C₁₀H₆F₂N₄ in P1̄ by r²SCAN+rVV10 shifted to the HSE06 gap -> refractive index (589 nm, 34° from c) 1.52, refractive index at 589 nm in a direction 47° from the a axis 2.22, index of refraction at 39° to the b-axis for a wavelength of 589 nm 2.47
C₁₅H₁₈N₂O₃ in P2₁ by r²SCAN+rVV10 -> minimum hydrogen–nitrogen bond distance d_min 1.01 Å, minimum hydrogen–oxygen bond distance d_min 1.02 Å, minimum carbon–hydrogen bond distance d_min 1.08 Å, minimum carbon–oxygen bond distance d_min 1.23 Å, minimum carbon–nitrogen bond distance d_min 1.33 Å, shortest C–C distance 1.38 Å
cubic beryllium sulfide (110) grown on tetragonal xenon difluoride (110) by r²SCAN+rVV10 -> work of separation 0.189 J/m2, shortest nearest-neighbour distance across the interface 3.34 Å, interface dipole 0.150 eV
Ba₂LaRuO₆ in P1̄, neutral La_Ba, 30-atom cell by DFT-PBEsol (remark: not the ground state) -> net spin magnetization integrated over the cell 8 Bohr magnetons, largest on-site spin moment 1.524 Bohr magnetons
Y2WO6 in P2/c, at 300 K by DFT-r2SCAN -> lattice thermal conductivity κL of an individual 100 nm crystallite along the a axis 3.0 W/m-K, single-grain lattice thermal conductivity κl (b axis, 100 nm grain) 3.6 W/m-K, lattice thermal conductivity κL of an individual 100 nm crystallite along the c axis 2.9 W/m-K
BaSrBiInO₆ in F4̄3m by DFT-r2SCAN -> electric field gradient (EFG) Vzz at barium nuclei 0.00 ×10²¹ V/m², electric field gradient (EFG) Vzz at strontium nuclei 0.00 ×10²¹ V/m², electric field gradient (EFG) Vzz at bismuth nuclei 0.00 ×10²¹ V/m², electric field gradient (EFG) Vzz at indium nuclei 0.00 ×10²¹ V/m², electric field gradient (EFG) Vzz at oxygen nuclei 11.1 ×10²¹ V/m², asymmetry parameter of the electric field gradient at O 0.13
Pd₇ZnP₂ in I4/mmm by DFT-r2SCAN -> compression modulus 172 GPa
Pd₂CuAg₃ in P1̄ by DFT-r2SCAN -> density of states at the Fermi energy 0.30 per eV per atom
RbSn3As3 in Pnma by r²SCAN+rVV10 -> occupied As 4s band centre relative to the VBM -10.69 eV, As 4p PDOS per atom integrated over occupied states 3.7, occupied As 4p band centre relative to the VBM -2.85 eV
Ca2Ga2SiO6(OH)2 in I-42m by r²SCAN shifted to the HSE06 gap -> RI at 589 nm (polarization ⊥ c) 1.68, refractive index nc at 589 nm 1.67
TaNbAgS₄, 2D sheet by DFT-PBEsol -> density of states within about 0.4 eV of the Fermi energy 0.406 states/eV per atom
β-Ge3N4 in P63/m, interstitial N, in equilibrium with the phases into which the crystal would decompose by r²SCAN with HSE06 band edges (remark: further charges may be stable) -> defect formation energy with EF halfway between the VBM and CBM 5.03 eV